First-principles data

Calculations on BiCuOTe (space group P4/nmm) with r2SCAN yield a constant-volume heat capacity at 50 K of 44.4 J/(mol K), a constant-volume heat capacity at 100 K of 69.6 J/(mol K), a constant-volume heat capacity at 200 K of 88.0 J/(mol K), a constant-volume heat capacity at 298 K of 94.0 J/(mol K), a constant-volume heat capacity at 600 K of 98.4 J/(mol K) and a constant-volume heat capacity at 1000 K of 99.2 J/(mol K).

Calculations on NaNiH3 (space group Pm-3m) with r2SCAN yield a constant-volume heat capacity at 50 K of 6.5 J/(mol K), a constant-volume heat capacity at 100 K of 26.0 J/(mol K), a constant-volume heat capacity at 200 K of 46.5 J/(mol K), a constant-volume heat capacity at 298 K of 62.0 J/(mol K), a constant-volume heat capacity at 600 K of 95.5 J/(mol K) and a constant-volume heat capacity at 1000 K of 111.5 J/(mol K).

With r2SCAN, we obtain for the strontium zinc platinum oxide Sr$_{3}$ZnPtO$_{6}$ (space group R$\bar{3}$c) a constant-volume heat capacity at 50 K of 46 J/(mol K), a constant-volume heat capacity at 100 K of 117 J/(mol K), a constant-volume heat capacity at 200 K of 194 J/(mol K), a constant-volume heat capacity at 298 K of 228 J/(mol K), a constant-volume heat capacity at 600 K of 261 J/(mol K) and a constant-volume heat capacity at 1000 K of 270 J/(mol K).

Calculations on Eu2O3 (space group C2/m) with r2SCAN yield a constant-volume heat capacity at 50 K of 23.5 J/(mol K), a constant-volume heat capacity at 100 K of 54.0 J/(mol K), a constant-volume heat capacity at 200 K of 91.5 J/(mol K), a constant-volume heat capacity at 298 K of 107.0 J/(mol K), a constant-volume heat capacity at 600 K of 120.0 J/(mol K) and a constant-volume heat capacity at 1000 K of 123.0 J/(mol K). Measurements on Eu2O3 (C2/m) find a heat capacity of 29.2 cal/(mol K) (monoclinic, 298 K).

With r2SCAN, we obtain for half-Heusler BiPdSc (space group F$\bar{4}$3m) a constant-volume heat capacity at 50 K of 27.3 J/(mol K), a constant-volume heat capacity at 100 K of 53.7 J/(mol K), a constant-volume heat capacity at 200 K of 68.4 J/(mol K), a constant-volume heat capacity at 298 K of 71.7 J/(mol K), a constant-volume heat capacity at 600 K of 74.1 J/(mol K) and a constant-volume heat capacity at 1000 K of 74.4 J/(mol K).

Calculations on F$_{2}$NaNbO$_{2}$ (space group P2$_{1}$/c) with r2SCAN yield a constant-volume heat capacity at 50 K of 22.2 J/(mol K), a constant-volume heat capacity at 100 K of 57.6 J/(mol K), a constant-volume heat capacity at 200 K of 100.8 J/(mol K), a constant-volume heat capacity at 298 K of 120.6 J/(mol K), a constant-volume heat capacity at 600 K of 140.4 J/(mol K) and a constant-volume heat capacity at 1000 K of 146.4 J/(mol K).

With r2SCAN, we obtain for Al$_{2}$MnS$_{2}$Se$_{2}$ (space group C2) a constant-volume heat capacity at 50 K of 42.0 J/(mol K), a constant-volume heat capacity at 100 K of 87.5 J/(mol K), a constant-volume heat capacity at 200 K of 135.8 J/(mol K), a constant-volume heat capacity at 298 K of 154.0 J/(mol K), a constant-volume heat capacity at 600 K of 168.7 J/(mol K) and a constant-volume heat capacity at 1000 K of 172.2 J/(mol K).

With r2SCAN, we obtain for the gold chromium tin selenide AuCrSnSe$_{3}$ (space group Cmcm) a constant-volume heat capacity at 50 K of 61.8 J/(mol K), a constant-volume heat capacity at 100 K of 108.6 J/(mol K), a constant-volume heat capacity at 200 K of 136.8 J/(mol K), a constant-volume heat capacity at 298 K of 143.4 J/(mol K), a constant-volume heat capacity at 600 K of 148.2 J/(mol K) and a constant-volume heat capacity at 1000 K of 148.8 J/(mol K).

Calculations on AsBaBiO$_{6}$ (space group P312) with r2SCAN yield a constant-volume heat capacity at 50 K of 36.9 J/(mol K), a constant-volume heat capacity at 100 K of 75.6 J/(mol K), a constant-volume heat capacity at 200 K of 135.0 J/(mol K), a constant-volume heat capacity at 298 K of 171.0 J/(mol K), a constant-volume heat capacity at 600 K of 207.9 J/(mol K) and a constant-volume heat capacity at 1000 K of 217.8 J/(mol K).

With r2SCAN, we obtain for the manganese iron telluride MnFe$_{3}$Te$_{4}$ (space group Cm) a constant-volume heat capacity at 50 K of 80.8 J/(mol K), a constant-volume heat capacity at 100 K of 144.0 J/(mol K), a constant-volume heat capacity at 200 K of 182.4 J/(mol K), a constant-volume heat capacity at 298 K of 191.2 J/(mol K), a constant-volume heat capacity at 600 K of 197.6 J/(mol K) and a constant-volume heat capacity at 1000 K of 198.4 J/(mol K).

With r2SCAN, we obtain for ZnRuTeO6 (space group P42nm) a constant-volume heat capacity at 50 K of 17.1 J/(mol K), a constant-volume heat capacity at 100 K of 59.4 J/(mol K), a constant-volume heat capacity at 200 K of 127.8 J/(mol K), a constant-volume heat capacity at 298 K of 166.5 J/(mol K), a constant-volume heat capacity at 600 K of 206.1 J/(mol K) and a constant-volume heat capacity at 1000 K of 217.8 J/(mol K).

Calculations on the strontium iridium oxide Sr$_{4}$Ir$_{6}$O$_{19}$ (space group I23) with r2SCAN yield a constant-volume heat capacity at 50 K of 110 J/(mol K), a constant-volume heat capacity at 100 K of 249 J/(mol K), a constant-volume heat capacity at 200 K of 450 J/(mol K), a constant-volume heat capacity at 298 K of 560 J/(mol K), a constant-volume heat capacity at 600 K of 673 J/(mol K) and a constant-volume heat capacity at 1000 K of 705 J/(mol K).

Calculations on D019 Fe$_{3}$Sn (space group P6$_{3}$/mmc) with r2SCAN yield a constant-volume heat capacity at 50 K of 26.4 J/(mol K), a constant-volume heat capacity at 100 K of 62.4 J/(mol K), a constant-volume heat capacity at 200 K of 87.2 J/(mol K), a constant-volume heat capacity at 298 K of 94.0 J/(mol K), a constant-volume heat capacity at 600 K of 98.4 J/(mol K) and a constant-volume heat capacity at 1000 K of 99.2 J/(mol K).

With r²SCAN+U, we obtain for triclinic NiO$_{6}$V$_{2}$ a constant-volume heat capacity at 50 K of 16.2 J/(mol K), a constant-volume heat capacity at 100 K of 59.4 J/(mol K), a constant-volume heat capacity at 200 K of 126.0 J/(mol K), a constant-volume heat capacity at 298 K of 161.1 J/(mol K), a constant-volume heat capacity at 600 K of 202.5 J/(mol K) and a constant-volume heat capacity at 1000 K of 216.0 J/(mol K).

With r²SCAN+U, we obtain for the magnesium iron oxide MgFeO$_{3}$ (space group R$\bar{3}$) a constant-volume heat capacity at 50 K of 5.5 J/(mol K), a constant-volume heat capacity at 100 K of 27.0 J/(mol K), a constant-volume heat capacity at 200 K of 70.5 J/(mol K), a constant-volume heat capacity at 298 K of 93.5 J/(mol K), a constant-volume heat capacity at 600 K of 115.5 J/(mol K) and a constant-volume heat capacity at 1000 K of 121.0 J/(mol K).

Calculations on β-NOTa with r2SCAN yield a constant-volume heat capacity at 50 K of 6.3 J/(mol K), a constant-volume heat capacity at 100 K of 19.2 J/(mol K), a constant-volume heat capacity at 200 K of 39.9 J/(mol K), a constant-volume heat capacity at 298 K of 52.8 J/(mol K), a constant-volume heat capacity at 600 K of 67.5 J/(mol K) and a constant-volume heat capacity at 1000 K of 72.0 J/(mol K).